Simulation summary

Ti-Ni-Ru compound TiNiRu5 [P4/mmm]
functional: HSE
near-Fermi-level density of states (DOS, window half-width ≈ 0.2 eV): 0.828 states/eV per atom

Nb3Rh [Pm-3n]
functional: AM05
near-Fermi-level density of states (DOS, window half-width ≈ 0.2 eV): 0.768 states/eV per atom

NbCoGe [Pnma], (001) surface, 14.2 Å film
functional: HSE
near-Fermi-level density of states (DOS, window half-width ≈ 0.2 eV): 0.365 states/eV per atom

strontium gold copper silicide SrAuCuSi2 [I-4m2]
functional: r²SCAN
near-Fermi-level density of states (DOS, window half-width ≈ 0.2 eV): 0.297 states/eV per atom
ħω_p (directional average): 5.551 eV
basal-plane Drude plasma energy ħω_p: 5.259 eV
unscreened plasma frequency along c: 6.094 eV
direction-averaged ρλ: 13.84 10⁻¹⁶ Ω m²
bulk resistivity × MFP, basal plane: 15.47 10⁻¹⁶ Ω m²

Ti-V-In compound Ti4VIn3 [I4/mmm]
functional: GGA-PBEsol
near-Fermi-level density of states (DOS, window half-width ≈ 0.2 eV): 0.622 states/eV per atom
polycrystalline shear modulus in the Voigt-Reuss-Hill approximation: 41.90 GPa
Hill Young's modulus EH: 112.6 GPa
elastic tensor component C11: 206.6 GPa
elastic tensor component C12: 44.15 GPa
elastic tensor component C13: 111.6 GPa

V-Pd compound VPd [P4/nmm]
functional: r²SCAN
near-Fermi-level density of states (DOS, window half-width ≈ 0.2 eV): 0.983 states/eV per atom

Ti4N5 [I4/m], (100) surface, 6.6 Å film
functional: HSE
near-Fermi-level density of states (DOS, window half-width ≈ 0.2 eV): 0.165 states/eV per atom

Au-Al compound Au5Al [P4/mmm], (001) plane strained biaxially by -0.8%
functional: r²SCAN+D3(BJ)
near-Fermi-level density of states (DOS, window half-width ≈ 0.2 eV): 0.268 states/eV per atom